Calculated properties

We ran r2SCAN+SOC on orthorhombic InKCs₂As₂ (space group No. 72) and found that its spin-orbit-induced spin splitting in the valence band is 0.00 meV, its valence-band spin-splitting constant is 0.00 eV Å, its SOC-induced conduction-band spin splitting is 0.00 meV and its linear spin-splitting coefficient of the conduction band is 0.00 eV Å.
When NaTaO3 (space group Cmcm) is calculated with r2SCAN+SOC, the spin-orbit-induced spin splitting in the valence band is 0.00 meV, the valence-band spin-splitting constant is 0.00 eV Å, the SOC-induced conduction-band spin splitting is 0.00 meV and the linear spin-splitting coefficient of the conduction band is 0.00 eV Å.
When orthorhombic Li₂Se₂O₇ (space group No. 62) is calculated with r2SCAN+SOC, the spin-orbit-induced spin splitting in the valence band is 0.00 meV, the valence-band spin-splitting constant is 0.00 eV Å, the SOC-induced conduction-band spin splitting is 0.00 meV and the linear spin-splitting coefficient of the conduction band is 0.00 eV Å.
We ran r2SCAN+SOC on orthorhombic BaTe₂ (barium ditelluride) (space group No. 62) and found that its spin-orbit-induced spin splitting in the valence band is 0.00 meV, its valence-band spin-splitting constant is 0.00 eV Å, its SOC-induced conduction-band spin splitting is 0.00 meV and its linear spin-splitting coefficient of the conduction band is 0.00 eV Å.
When Na3AlP3O9N (space group P213) is calculated with r2SCAN+SOC, the spin-orbit-induced spin splitting in the valence band is 0.00 meV and the SOC-induced conduction-band spin splitting is 0.00 meV.
We ran r2SCAN+SOC on Tl2LaAcSe4 (space group P2/m) and found that its spin-orbit-induced spin splitting in the valence band is 0.00 meV, its valence-band spin-splitting constant is 0.00 eV Å, its SOC-induced conduction-band spin splitting is 0.00 meV and its linear spin-splitting coefficient of the conduction band is 0.00 eV Å.
When cubic Cs₂SbBr₆Cl (space group No. 225) is calculated with r2SCAN+SOC, the spin-orbit-induced spin splitting in the valence band is 0.00 meV, the valence-band spin-splitting constant is 0.00 eV Å, the SOC-induced conduction-band spin splitting is 0.00 meV and the linear spin-splitting coefficient of the conduction band is 0.00 eV Å.
We ran r2SCAN+SOC on CsNS2O4F2 (space group P21/c) and found that its spin-orbit-induced spin splitting in the valence band is 0.00 meV, its valence-band spin-splitting constant is 0.00 eV Å, its SOC-induced conduction-band spin splitting is 0.00 meV and its linear spin-splitting coefficient of the conduction band is 0.00 eV Å.
We ran r2SCAN+SOC on C11H8N4O7 (space group P-1) and found that its spin-orbit-induced spin splitting in the valence band is 0.00 meV, its valence-band spin-splitting constant is 0.00 eV Å, its SOC-induced conduction-band spin splitting is 0.00 meV and its linear spin-splitting coefficient of the conduction band is 0.00 eV Å.
We ran r2SCAN+SOC on monoclinic C₂₁H₁₆O₃ (space group No. 4) and found that its spin-orbit-induced spin splitting in the valence band is 0.00 meV and its SOC-induced conduction-band spin splitting is 0.00 meV.
When rhombohedral HfLi₂I₆ (space group No. 148) is calculated with r2SCAN+SOC, the spin-orbit-induced spin splitting in the valence band is 0.00 meV, the valence-band spin-splitting constant is 0.00 eV Å, the SOC-induced conduction-band spin splitting is 0.00 meV and the linear spin-splitting coefficient of the conduction band is 0.00 eV Å.
When triclinic C₁₆H₁₆Cl₂N₄ (space group No. 2) is calculated with r2SCAN+SOC, the spin-orbit-induced spin splitting in the valence band is 0.00 meV, the valence-band spin-splitting constant is 0.00 eV Å, the SOC-induced conduction-band spin splitting is 0.00 meV and the linear spin-splitting coefficient of the conduction band is 0.00 eV Å.
We ran r2SCAN+SOC on triclinic Ca₂(BO₃)(OH)·H₂O (space group No. 1) and found that its spin-orbit-induced spin splitting in the valence band is 0.00 meV and its SOC-induced conduction-band spin splitting is 0.00 meV.
We ran r2SCAN+SOC on C12H28Cd3N30O2 (space group C2) and found that its spin-orbit-induced spin splitting in the valence band is 0.00 meV and its SOC-induced conduction-band spin splitting is 0.00 meV.
When hexagonal MgSrSi (space group No. 194) is calculated with r2SCAN+SOC, the spin-orbit-induced spin splitting in the valence band is 0.00 meV, the valence-band spin-splitting constant is 0.00 eV Å, the SOC-induced conduction-band spin splitting is 0.00 meV and the linear spin-splitting coefficient of the conduction band is 0.00 eV Å.
When cubic PtYLiGe (space group No. 216) is calculated with r2SCAN+SOC, the spin-orbit-induced spin splitting in the valence band is 54 meV and the SOC-induced conduction-band spin splitting is 0.00 meV.
When orthorhombic TaMg₂LaN₄ (space group No. 31) is calculated with r2SCAN+SOC, the spin-orbit-induced spin splitting in the valence band is 0.00 meV, the valence-band spin-splitting constant is 0.10 eV Å and the SOC-induced conduction-band spin splitting is 0.00 meV.
When Ba2AgSb (space group Fm-3m) is calculated with r2SCAN+SOC, the spin-orbit-induced spin splitting in the valence band is 0.00 meV, the valence-band spin-splitting constant is 0.00 eV Å, the SOC-induced conduction-band spin splitting is 0.00 meV and the linear spin-splitting coefficient of the conduction band is 0.00 eV Å.
We ran r2SCAN+SOC on trigonal BiInBa (space group No. 156) and found that its spin-orbit-induced spin splitting in the valence band is 380 meV and its SOC-induced conduction-band spin splitting is 160 meV.
We ran r2SCAN+SOC on monoclinic C₁₇H₁₈O₄S (space group No. 4) and found that its spin-orbit-induced spin splitting in the valence band is 0.00 meV and its SOC-induced conduction-band spin splitting is 0.00 meV.
We ran r2SCAN+SOC on tetragonal BiAgF₄ (space group No. 123) and found that its spin-orbit-induced spin splitting in the valence band is 0.00 meV, its valence-band spin-splitting constant is 0.00 eV Å, its SOC-induced conduction-band spin splitting is 0.00 meV and its linear spin-splitting coefficient of the conduction band is 0.00 eV Å.
When orthorhombic Ba₃H₅Br (space group No. 63) is calculated with r2SCAN+SOC, the spin-orbit-induced spin splitting in the valence band is 0.00 meV, the valence-band spin-splitting constant is 0.00 eV Å, the SOC-induced conduction-band spin splitting is 0.00 meV and the linear spin-splitting coefficient of the conduction band is 0.00 eV Å.
We ran r2SCAN+SOC on triclinic rubidium niobate and found that its spin-orbit-induced spin splitting in the valence band is 0.00 meV, its valence-band spin-splitting constant is 0.00 eV Å, its SOC-induced conduction-band spin splitting is 0.00 meV and its linear spin-splitting coefficient of the conduction band is 0.00 eV Å.
When orthorhombic AuCeKS₃ (space group No. 63) is calculated with r2SCAN+SOC, the spin-orbit-induced spin splitting in the valence band is 0.00 meV, the valence-band spin-splitting constant is 0.00 eV Å, the SOC-induced conduction-band spin splitting is 0.00 meV and the linear spin-splitting coefficient of the conduction band is 0.00 eV Å.